Calculated properties

When NaMgCl3 (R-3) (calculated at 300 K) is calculated with DFT-r2SCAN, the single-grain lattice thermal conductivity κ_l (a axis, 100 nm grain) is 1.6 W/mK, the phonon thermal conductivity in the b direction inside one 100 nm grain is 1.6 W/mK and the κ_L along c in a single 100 nm grain is 1.1 W/mK. When CoPSe (P21/c) is calculated with DFT-r2SCAN, the shear modulus is 109 GPa, the modulus of elasticity in tension is 260 GPa, the Poisson ratio is 0.19, the ρ is 6.28 g/cm3, the bulk modulus is 139 GPa and the A_U is 0.31. In experiments on CoPSe (pyrite type, high-pressure modification, Pa-3), the density is 6.29 g/cm³ (298 K, X-ray density).